With r²SCAN+D3(BJ), we obtain for Mo2S5TeW (space group Cm) a unit cell volume of 348.6 Å³ and a number of formula units Z of 2.
With DFT-PBE, we obtain for InN3Sc2 (space group P-3m1) a unit cell volume of 72.21 Å³ and a number of atoms in the cell of 6.
Calculations on BaCu3Ni2 (space group P6/mmm) with DFT (r2SCAN) yield a unit cell volume of 93.48 Å³ and a number of atoms in the cell of 6.
With PET-MAD-S 1.6 (machine-learned potential), we obtain for PbCdTe2 (space group P-4m2) a unit cell volume (4 atoms) of 164.4 Å³.
With DFT-PBEsol, we obtain for Sc3Co2Ga (space group P4/mmm) a unit cell volume (6 atoms) of 94.91 Å³.
Calculations on MoPAs (space group C2/m) with DFT-PBEsol yield a unit cell volume (12 atoms) of 184.1 Å³.
With DFT (r2SCAN), we obtain for N4NaZr3 (space group Pm-3m) a unit cell volume (8 atoms) of 94.88 Å³.
With DFT (r2SCAN), we obtain for Cs2SiTe3 (space group C2/m) a unit cell volume (Z = 4) of 1107 Å³ and a volume per atom of 46.13 Å³.
With MACE-MPA-0 (machine-learned potential), we obtain for NaO6SrTa2 (space group Cmmm) a unit cell volume (20 atoms) of 260.0 Å³.
With DFT (r2SCAN), we obtain for La4GeTe3 (space group Cmmm) a unit cell volume (Z = 2) of 538.6 Å³ and a volume per atom of 33.66 Å³.
With PET-OMat-S (machine-learned potential), we obtain for HfNbSi4Zr2 (space group Pmm2) a unit cell volume of 140.7 Å³, a number of atoms in the cell of 8 and a volume per atom of 17.58 Å³.
Calculations on K2O3Ru (space group P63/m) with DFT (r2SCAN) yield a unit cell volume (12 atoms) of 253.8 Å³.
Calculations on AgCd2CuTi8 (space group Pmm2) with PET-OMat-S (machine-learned potential) (remark: doubtful: it relaxed to a cell whose proportions differ from the given one's by over 8%) yield a unit cell volume (Z = 1) of 208.8 Å³.
With r²SCANh, we obtain for C2Li2MnO8 (space group P-1) a unit cell volume (Z = 1) of 128.4 Å³.
With rev-vdW-DF2, we obtain for S5SeTiZr2 (space group Cm) a unit cell volume of 390.9 Å³ and a number of formula units Z of 2.
With PBE+D3(BJ), we obtain for Pt2STe (space group R3m) a unit cell volume (hexagonal axes) of 234.6 Å³, a number of atoms in the cell of 12 and a volume per atom of 19.55 Å³.
With DFT-PBE, we obtain for BrClTi (space group F-43m) a unit cell volume of 271.0 Å³ and a number of atoms in the cell of 12.
Calculations on MgO6Zn5 (space group P3m1) with MACE-MPA-0+D3(BJ) (machine-learned potential) yield a unit cell volume (12 atoms) of 145.3 Å³.
With DFT-PBEsol, we obtain for GaSb (space group Fm-3m) a unit cell volume of 185.1 Å³ and a number of atoms in the cell of 8.
With DFT-PBEsol, we obtain for As3Ga4InP2 (space group R3m) a unit cell volume (hexagonal axes, 30 atoms) of 680.1 Å³.
Calculations on FeNbSb half-Heusler with DFT (r2SCAN) yield a unit cell volume (12 atoms) of 207.8 Å³.
Calculations on As3In6P2Sb (space group P31m) with PET-OMAD-S+D3(BJ) (machine-learned potential) yield a unit cell volume of 327.3 Å³, a number of atoms in the cell of 12 and a volume per atom of 27.27 Å³.
With hybrid DFT (HSE06), we obtain for LiZn3 (space group P63/mmc) a unit cell volume of 116.0 Å³, a number of formula units Z of 2 and a volume per atom of 14.50 Å³.
Calculations on Li7FeN4 (space group P21/m) with DFT (r2SCAN) yield a unit cell volume of 429.6 Å³ and a number of atoms in the cell of 48.